First-principles data

At the DFT (r2SCAN) level, the (001) face of Ca2In2O5 (Pnma) shows a γ_surf of 1.13 J/m².
According to DFT (r2SCAN), Ca4Ag2ZnGa (R-3m) has a L* (CIELAB colour) of 70, an a* of 19, a CIELAB b* (+ yellow, − blue) of -5 and a CIELAB chroma of 20.
According to hybrid DFT (HSE06), Cl on the O site (Cl_O) in amorphous Ta2O5 (remark: this method missed its lab check; a learned potential made the glass) has a SD of vertical charge transition level from E_VBM across defect sites (q: 0 → +1) of 0.14 eV.
At the DFT (r2SCAN) level, LiCuCO3 (Ibca) shows a d_NN(C–O) of 1.28 angstrom, a d_NN(Cu–O) of 1.84 angstrom and a d_NN(Li–O) of 2.00 angstrom.
At the DFT (r2SCAN) level, Ni6In2C (Fm-3m) shows a Re ε_r at 633 nm wavelength of -2.7 and an imaginary permittivity ε″ at 633 nm of 13.
At the revPBE level, B1 RbH shows a formation energy per atom of -0.11 eV/atom. When it is measured, the formation enthalpy is -52.3 kJ/mol, or -0.271 eV/atom (single crystal, 298 K).
At the DFT (r2SCAN) level, NaLiSr2H6 (Fm-3m) shows an energy offset between the first and second valence bands of 1.83 eV.
According to DFT (r2SCAN), the Mössbauer hyperfine parameters of 193Ir in Ca3IrGa2 (Pnma) has an Ir Mössbauer isomer shift with respect to iridium metal of 1.34 mm/s.
At the DFT (r2SCAN) level, Pd3PtZn4 (Pmmm) shows a ρλ along the worst axis of 15.4 ×10⁻¹⁶ Ω m².
According to DFT (r2SCAN), Li4P4O8N4H4·4H2O (P-1) has a C44 of 17.7 GPa, a C55 of 17.6 GPa, a C66 of 30.1 GPa, a C14 of -1.7 GPa, a C15 of 6.2 GPa and a C16 of 2.5 GPa.
At the r2SCAN+rVV10 level, NaLiTe (Pnma) shows a K_0 of 27 GPa.
According to rVV10, C2H4Se2 (Pna21) has an average electron effective mass of 2.02 m_0.
At the r2SCAN+SOC level, n-type carriers in α-UO2(OH)2 (remark: The electrons are so heavy that they may hop rather than move in bands, which the calculation assumes) shows a thermoelectric power (TEP) at 900 K with doping of 1e+18 per cubic centimetre of -837 μV K⁻¹, a thermoelectric power (TEP) at 900 K with doping of 1e+19 per cubic centimetre of -639 μV K⁻¹, a thermoelectric power (TEP) at 900 K with doping of 1e+20 per cubic centimetre of -440 μV K⁻¹ and a thermoelectric power (TEP) at 900 K with doping of 1e+21 per cubic centimetre of -243 μV K⁻¹.
According to HSE06+SOC, ThNiSn (F-43m) has an intrinsic S at room temperature (DOS scattering model) of 254 μV K⁻¹, an intrinsic S at T = 600 K (DOS scattering model) of 132 μV K⁻¹ and an intrinsic S at T = 900 K (DOS scattering model) of 70 μV K⁻¹.
According to DFT (r2SCAN), Ca2Cu2In (C2/c) has a copper 3d occupation number per atom of 9.8, a barycentre of the filled part of the Cu 3d band referenced to the Fermi energy of -2.95 eV, an indium 5s occupation number per atom of 1.6, a barycentre of the filled part of the In 5s band referenced to the Fermi energy of -5.55 eV, an indium 5p occupation number per atom of 3.4 and a barycentre of the filled part of the In 5p band referenced to the Fermi energy of -1.85 eV.
According to hybrid DFT (HSE06), As on the Se site (As_Se) in Zn7S4Se3 (R3) (1 out of 6) has a theoretical largest energy gap near the Fermi level of 2.240 eV and a theoretical highest occupied to lowest unoccupied eigenvalue gap of 0.000 eV.